DFT results

When zinc-blende OZn is calculated with HSE06@PBE, the calculated smallest direct gap is 2.459 eV. When it is measured, the band gap is 3.27 eV (zinc blende).
We ran r²SCAN+rVV10 on rhombohedral BiSSbSe2 (space group R3m, rhombohedral) and found that its formation enthalpy is -0.4 eV/atom.